## InAs<sub>1−x</sub>P<sub>x</sub> (x = 0.75)/InAs<sub>1−x</sub>P<sub>x</sub> (x = 0.875), coherently strained to (001)-oriented InP
HSE06 with spin–orbit coupling results
ΔE<sub>c</sub> (second layer relative to the first layer): 0.055 eV
ΔE<sub>v</sub> (first layer relative to the second layer): 0.085 eV
computed band gap of the first layer: 1.094 eV
computed band gap of the second layer: 1.234 eV

## Al<sub>3</sub>Nb gate electrode on amorphous SiO<sub>2</sub>
r2SCAN with HSE06 band edges results
remark: a learned potential made the glass; doubtful
φ<sub>Bp</sub>: 5.373 eV